1. CuPdNiSb (F$\bar{4}$3m, #216): r2SCAN meta-GGA L* value 70, CIE 1976 a* coordinate -4, CIE b* -8, C* 9
2. BiPb$_{3}$Te$_{4}$ (Pm$\bar{3}$m, #221): r2SCAN meta-GGA cell volume per atom 35 Å³ per atom
3. Al4SnSe7 (Pc), Se on Sn's site, in the growth that favours it most: r2SCAN+rVV10 with HSE06 band edges midgap formation energy 1.57 eV
4. AlY$_{2}$Ge$_{2}$ (Immm, #71): r2SCAN meta-GGA ρλ figure of merit along the worst transport axis 23.9 ×10⁻¹⁶ Ω m²
5. Al$_{2}$GaP$_{3}$ (Cc, #9): r2SCAN meta-GGA strongest infrared line wavenumber 437 cm^-1, absolute infrared intensity of the most intense band 713 km/mol, total infrared absorption intensity 2683 km/mol, largest ω$_{LO}$ among the polar modes 484 cm^-1
6. HfV2PtS8 (C2/m): SevenNet-0 (machine-learned potential) lowest ω$_{opt}$(Γ) (< 0 if imaginary) -71.84 cm^-1
7. CuGePS (R3m, #160), carbon dopant on a phosphorus site: HSE06 hybrid DFT acceptor level (0/-) above E$_{v}$ 0.05 eV, acceptor level (0/-) below E$_{c}$ 0.59 eV
8. TiCl$_{3}$ (C2/c, #15), absolute temperature 300 K: r2SCAN+U+rVV10 force from third-order IFCs as % of that from second-order IFCs at classical thermal displacements 20, % of heat-carrying phonon scattering from 4ph processes 13, percentage of κ$_{lat}$ carried by phonon coherences 7
9. ScFeSr$_{2}$O$_{5}$ (Cmc2$_{1}$, #36), absolute temperature 600 K: r2SCAN+U force from third-order IFCs as % of that from second-order IFCs at classical thermal displacements 23, % of heat-carrying phonon scattering from 4ph processes 12, percentage of κ$_{lat}$ carried by phonon coherences 26
10. BaScPt2Al (I-4m2): r2SCAN meta-GGA Al 3p PDOS per atom integrated over occupied states 2.3, Al 3p-band center vs. E$_{F}$ (occupied states) -3.17 eV
11. Ce$_{2}$BaO$_{4}$ (Pnma, #62): r2SCAN+U density-of-states mass of conduction electrons 0.51 m₀, N$_{C}$ (300 K) 9.2e+18 cm⁻³, separation between the lowest conduction band and the next one of the same spin 0.37 eV, separation between the spin-up and spin-down conduction band minima 0.14 eV, effective hole mass 28 m₀, DOS effective mass m*$_{DOS}$ (holes) 17 m₀
12. Ir$_{2}$CeSi (I4$_{1}$/amd, #141): r2SCAN meta-GGA mean atoms-in-molecules (AIM) charge on Ce 1.64 e, mean atoms-in-molecules (AIM) charge on Ir -1.47 e, mean atoms-in-molecules (AIM) charge on Si 1.30 e